Computed values

ReCr2O6 (space group P42/mnm) by PBEsol → total spin moment per formula unit 7.00 μB
CrVO4-type TlPO4 by r²SCAN+rVV10 → magnetic moment per formula unit 0.00 μB
Co7SnAl4 (space group P-3m1, No. 164) by r2SCAN (remark: another spin order may be lower) → net magnetic moment 9.54 μB per formula unit
BaMn2O3 (space group Immm, No. 71) by PBE → net magnetic moment 0.00 μB per formula unit
Cr2Ti3Hf2N7 (space group R3m, No. 160) by LDA (remark: another spin order may be lower) → total spin moment per formula unit 4.16 μB
Gd2AuBi4 (space group P-4m2, No. 115) by PBEsol (remark: other calculations of this phase find no net moment) → total spin moment 13.76 μB/formula unit
KCo3Sn3 (space group Pmmn, No. 59) by PBE (remark: another spin order may be lower) → net moment per formula unit 2.32 μB
LaOs3Al2 (space group P6/mmm, No. 191) by r2SCAN (remark: the magnetic order is undecided) → M_tot per f.u. 1.6 μB
VNi (space group I41/amd) by r²SCAN+rVV10 → net magnetic moment 1.53 μB per formula unit
MgSnTe2 (space group P4/mmm, No. 123) by vdW-DF-cx → net magnetic moment 0.00 μB per formula unit
AgTiF6 (space group I4/mmm, No. 139) by r2SCAN → total magnetic moment per formula unit 0.00 μB
CeCoIrGe2 (space group I-4m2, No. 119) by LDA → net magnetic moment 0.35 μB per formula unit